Computed values

Compound, Space group, System, Theory, Isomer shift against NpAl2 (Np) [mm/s]
Tl2NpBr6, P-31m, 237Np Mössbauer spectrum, r2SCAN+rVV10, -2
TlPb2NpO8, Cmmm, 237Np Mössbauer spectrum, r²SCAN, -59
K2NpBr6, "P-31m, #162", 237Np Mössbauer spectrum, r2SCAN+rVV10, -2
Na2MnNpCl8, "P2/m, #10", 237Np Mössbauer spectrum, r²SCAN, -4
K2NpSbSe4, "P2/m, #10", 237Np Mössbauer spectrum, r2SCAN+rVV10, 23